rock-salt BaO (Fm-3m) / PBEsol / cell length a 5.490 angstrom [measured: a = 5.52 Å (sodium chloride structure, 298 K)]
hexagonal EuZn<sub>5</sub> (P6/mmm, no. 191), (21-32)-oriented surface / r²SCAN+rVV10 / surface formation energy 1.33 J/m²
orthorhombic Pd<sub>3</sub>PtAs<sub>2</sub> (Cmc2<sub>1</sub>, no. 36) / r²SCAN / lightness (L*) 79 / CIE 1976 a* coordinate 1 / CIELAB b* 1 / chroma (C*<sub>ab</sub>) 2
orthorhombic Zr<sub>2</sub>Rh<sub>3</sub>Ga<sub>9</sub> (Cmcm, no. 63) / r²SCAN / formation energy -0.67 eV atom⁻¹
monoclinic Y<sub>3</sub>Pt<sub>2</sub>Zn<sub>4</sub> (C2/m, no. 12) / r²SCAN / ε<sub>2</sub> at 3 eV excluding the intraband (Drude) term 6.5 / ε<sub>2</sub> at 5 eV excluding the intraband (Drude) term 6.1
rhombohedral CaMg<sub>3</sub>(CO<sub>3</sub>)<sub>4</sub> (R32, no. 155), Li<sub>Ca</sub>, in the growth limit that most favours this defect / r²SCAN with HSE06 band edges (remark: further charges may be stable) / E<sub>f</sub>(q = 0, E<sub>F</sub> = E<sub>VBM</sub>) 1.19 eV / E<sub>f</sub>(q = -1, E<sub>F</sub> = E<sub>VBM</sub>) 2.96 eV
rhombohedral Y<sub>3</sub>MgPd<sub>8</sub> (R3m, no. 160) / r²SCAN / mean ε2 over 800–2500 nm (interband only, no Drude term) 47
Ag2CdSnSe2S2 (C2) / r²SCAN / magnetic moment 0.00 μ_B/atom
tetragonal Cs<sub>3</sub>CdCl<sub>5</sub> (I4/mcm, no. 140), electron transport / HSE06 with spin–orbit coupling / maximum PF/τ at 300 K 2.9 ×10¹⁰ W/(m K² s) / maximum PF/τ at 600 K 7.7 ×10¹⁰ W/(m K² s) / maximum PF/τ at 900 K 13 ×10¹⁰ W/(m K² s)
trigonal Zn<sub>2</sub>InAs<sub>2</sub> (P-3m1, no. 164) / r²SCAN / average volume per atom 20.8 Å³/atom
BaCu2SnSe4 (Ama2), (011) surface, ending in Se over Ba2Se2 / r²SCAN+rVV10 / work function φ 4.21 eV
BaLaAlS4 (P21/m) / r²SCAN+rVV10 (remark: elastically unstable) / elastic constant C<sub>46</sub> -6.0 GPa
orthorhombic Nb<sub>2</sub>VIr (Ama2, no. 40) / PET-MAD-S 1.6 (machine-learned potential) / formation energy -0.44 eV atom⁻¹
hexagonal Co<sub>4</sub>NiCu (P-6, no. 174) / r²SCAN / bulk modulus K 211 GPa
triclinic Sm<sub>2</sub>Cu(SO<sub>4</sub>)<sub>2</sub>(TeO<sub>3</sub>)<sub>2</sub> (P-1, no. 2) / r²SCAN and HSE06 / high-frequency relative permittivity 3.28 / ionic part of the relative permittivity 5.61 / real part of the refractive index 1.81 / birefringence Δn 0.113 / reflectivity below the band gap 0.083 / electronic polarizability 29.9 Å³ per formula unit
α-Pa (110) covered by cubic ZrC (100) / r²SCAN+rVV10 / interfacial work of separation 2.44 J/m² / shortest nearest-neighbour distance across the interface 2.55 angstrom / contact potential difference 0.361 eV
ZnS (110) with a RhGe overlayer / r²SCAN / interfacial energy per unit area (γ<sub>int</sub>) 1.44 J/m²
trigonal Ba<sub>3</sub>Pt<sub>2</sub> (P-3m1, no. 164) / r²SCAN / ε<sub>2</sub> at 3 eV excluding the intraband (Drude) term 9.0 / ε<sub>2</sub> at 5 eV excluding the intraband (Drude) term 5.2
triclinic Li<sub>4</sub>TeO<sub>5</sub> (P-1, no. 2) / r²SCAN / electron density-of-states effective mass 0.71 mₑ / effective density of states for electrons at T = 300 K 1.5e+19 cm^-3 / energy distance from the lowest conduction band to the next 1.45 eV / m<sub>h</sub> 3.8 mₑ / m<sub>h</sub>* (DOS) 6.9 mₑ / effective density of states for holes at T = 300 K 4.5e+20 cm^-3
monoclinic Pb<sub>3</sub>UO<sub>6</sub> (C2/c, no. 15) / PBEsol / G 22 GPa / Young modulus 55 GPa
trigonal Ba<sub>3</sub>NpTi<sub>2</sub>O<sub>9</sub> (P-3m1, no. 164) / r²SCAN / calculated smallest direct gap 0.99 eV
orthorhombic LaYPdGa (Amm2, no. 38) / r²SCAN / elastic constant C<sub>11</sub> 99.4 GPa / elastic constant C<sub>12</sub> 51.0 GPa / elastic constant C<sub>13</sub> 50.2 GPa / elastic constant C<sub>22</sub> 84.4 GPa / elastic constant C<sub>23</sub> 62.1 GPa / elastic constant C<sub>33</sub> 113 GPa
monoclinic ZrHfSe<sub>2</sub>Te<sub>2</sub> (P2/m, no. 10), +3% axial strain in the [100] direction / rVV10 / average volume per atom 29.6 Å³/atom
trigonal SrAl<sub>2</sub>Ge<sub>2</sub> (P-3m1, no. 164), electron transport / r²SCAN with spin–orbit coupling (remark: The undoped crystal's own electrons and holes change the coefficient by 10 μV/K or more up to 10²⁰ per cm³ at 300 K, up to 10²⁰ at 600 K and up to 10²⁰ at 900 K, and the second set's often at heavier doping and lower temperature too. Those values hang on the overlap, and on giving electrons and holes the same relaxation time. r2SCAN can close a real gap. HSE06 gives these bands no gap) / thermoelectric power (TEP) at 300 K with doping of 1e+18 per cubic centimetre -55 μV/K / thermoelectric power (TEP) at 300 K with doping of 1e+19 per cubic centimetre -58 μV/K / thermoelectric power (TEP) at 300 K with doping of 1e+20 per cubic centimetre -68 μV/K / thermoelectric power (TEP) at 300 K with doping of 1e+21 per cubic centimetre -31 μV/K